DFT results

Experiment gives Cr2N (P-31m) a formation enthalpy of -105.34 kJ/mol, or -0.36391 eV/atom (298 K). chromium heminitride (P4$_2$/mnm, tetragonal) was studied in AM05, where its formation energy equals -0.53 eV/atom. V$_{Be}$ in CdBeS$_2$ (Pna2$_1$, orthorhombic) was studied in r2SCAN with HSE06 band edges (remark: further charges may be stable), where its FWHM at 300 K of the luminescence from electron capture by a centre of charge -1 equals 0.42 eV. MnGa$_2$O$_2$F$_4$ (P4$_2$/mnm, tetragonal) was studied in DFT (r2SCAN), where its formation energy equals -2.50 eV/atom. A neutral Zn-on-V antisite (7-fold site) in ZnV2O6 (Amm2) (36-atom cell) was studied in DD-r2SCANH, where its calculated energy gap between occupied and unoccupied states equals 1.935 eV, its net magnetic moment of the simulation cell (spin only) equals 3 μ_B and its highest spin magnetic moment among all atomic sites equals 1.740 μ_B. CaMg$_2$PAs (P3m1, trigonal) was studied in DFT (r2SCAN), where its volume per atom equals 22.4 A^3/atom. LaLuSi$_2$O$_7$ (C2, monoclinic) was studied in AM05 (remark: doubtful: it includes the strain energy of another functional's geometry), where its formation energy equals -3.30 eV/atom. Sr$_2$Rh$_3$IrGe$_4$ (P$\bar{4}$m2, tetragonal) was studied in DFT (r2SCAN), where its unscreened free-carrier plasma energy ħω_p equals 3.97 eV, its minimum unscreened ħω_p over polarizations equals 3.44 eV, its lowest-energy plasmon equals 13.61 eV, its opaque-surface solar absorptance α$_{sol}$ equals 49 %, its daylight transmittance of a 10 nm film equals 32 % and its spectral width of the hyperbolic regime equals 0.00 eV. gadolinium fluoride sulfate (Pnma, orthorhombic) was studied in r2SCAN shifted to the HSE06 gap, where its static index of refraction (electronic only) equals 1.59, its ε$_∞$ equals 2.54, its real refractive index (589 nm) equals 1.60, its long-wavelength birefringence equals 0.026, its birefringence (λ = 589 nm) equals 0.027 and its Abbe number equals 96.